First-principles data

Q: What does PBEsol+DMFT give for ZrTiC (space group C2/m)?
A: The electronic heat capacity coefficient γ is 5.082 mJ/(mol K²).

Q: What does r²SCAN give for TaNbAu (space group P21/m)?
A: The energy above hull is 29 meV/atom, the cohesive energy is 6.07 eV/atom, the states at Fermi level is 0.67 per eV per atom, the unenhanced Sommerfeld coefficient is 4.74 mJ/(mol K²), the density is 14.78 g/cm³ and the formation energy with spin-orbit coupling is -0.156 eV/atom.

Q: What does r2SCAN+rVV10 give for LaRuGeO (space group P4/nmm)?
A: The energy above hull is 59 meV/atom, the cohesive energy is 6.31 eV/atom, the states at Fermi level is 0.41 per eV per atom, the unenhanced Sommerfeld coefficient is 3.84 mJ/(mol K²) and the density is 7.44 g/cm³.

Task: estimate the r²SCAN result for Y2CoRu3 (space group R-3m).
Answer: energy above hull 12 meV/atom, cohesive energy 5.57 eV/atom, states at Fermi level 0.66 per eV per atom, unenhanced Sommerfeld coefficient 9.42 mJ/(mol K²) and density 8.72 g/cm³

Q: What does PET-OMAD-S (machine-learned potential) give for CaMg4Ge3 (space group P4/mmm)?
A: The lowest optical phonon at the zone centre (negative if imaginary) is 38.38 cm⁻¹, the mean linear thermal expansion coefficient at 300 K is 22.21 10⁻⁶/K, the mean Grüneisen parameter at 300 K is 1.824, the heat capacity at constant pressure at 300 K is 193.60 J/(mol K) and the entropy at 298.15 K is 268.96 J/(mol K).

Q: What does r²SCAN give for HoBe13 (space group Fm-3c)?
A: The energy above hull is 0.0 meV/atom, the states at Fermi level is 0.17 per eV per atom, the unenhanced Sommerfeld coefficient is 5.7 mJ/(mol K²) and the density is 3.57 g/cm³.
Measurements on it find a density of 3.51 g/cm³ (X-ray density).

Q: What does PBEsol+DMFT give for Ba2PtNiS6 (space group Fm-3m) (P = 3 GPa)?
A: The electronic heat capacity coefficient γ is 26.70 mJ/(mol K²).

Task: estimate the r²SCAN result for L12 TiIr3.
Answer: energy above hull 0.0 meV/atom, cohesive energy 7.30 eV/atom, states at Fermi level 0.67 per eV per atom, unenhanced Sommerfeld coefficient 6.32 mJ/(mol K²), density 18.16 g/cm³ and formation energy with spin-orbit coupling -0.781 eV/atom

Task: estimate the r²SCAN result for Sc3Pd4Al4 (space group Immm).
Answer: energy above hull 90 meV/atom, cohesive energy 4.71 eV/atom, states at Fermi level 0.71 per eV per atom, unenhanced Sommerfeld coefficient 18.3 mJ/(mol K²) and density 5.78 g/cm³

Q: What does r²SCAN give for Mg8Au2Ga (space group C2/m)?
A: The energy above hull is 30 meV/atom, the cohesive energy is 2.45 eV/atom, the states at Fermi level is 0.30 per eV per atom, the unenhanced Sommerfeld coefficient is 7.8 mJ/(mol K²), the density is 5.00 g/cm³ and the formation energy with spin-orbit coupling is -0.340 eV/atom.

Task: estimate the r²SCAN result for Sr3PdZn (space group P21/m).
Answer: energy above hull 45 meV/atom, cohesive energy 2.52 eV/atom, states at Fermi level 0.83 per eV per atom, unenhanced Sommerfeld coefficient 9.75 mJ/(mol K²) and density 4.14 g/cm³

Task: estimate the r²SCAN result for zincblende Ge0.5Si0.5 (space group F-43m).
Answer: vibrational entropy (50 K) 1.8 J/(mol K), vibrational entropy (100 K) 6.7 J/(mol K), vibrational entropy (200 K) 16.6 J/(mol K), vibrational entropy (298 K) 24.6 J/(mol K), vibrational entropy (600 K) 40.6 J/(mol K) and vibrational entropy (1000 K) 53.0 J/(mol K)